Simulation summary

| Crystal | Symmetry | Theory | Magnetic moment [μB/formula unit] |
|---|---|---|---|
| Sc₄S₃ | Cmmm | r2SCAN | 0.00 |